[HSE06] lead sulfide PbS2 (I4/mcm): calculated least direct gap = 1.34 eV, calculated band gap with spin-orbit coupling = 0.18 eV
[r2SCAN] Pb3V2O8 (R-3m): density-of-states mass of the electrons = 11.98 mₑ, electron mass in the lightest direction = 4.64 mₑ, electron mass in the heaviest direction = 5.46 mₑ, electrons' distance to the next band at their edge = 0.05 eV, density-of-states mass of the holes = 7.34 mₑ, hole mass in the lightest direction = 1.62 mₑ
[vdW-DF3-opt2] RbNaO (R-3m): density = 3.27 g/cm³, energy above competing phases = 40 meV/atom
[r2SCAN] β-CdC2O4: electronic permittivity = 2.96, lowest optical vibration at Γ = 82 cm⁻¹, highest vibration at Γ, with the longitudinal shift = 1741 cm⁻¹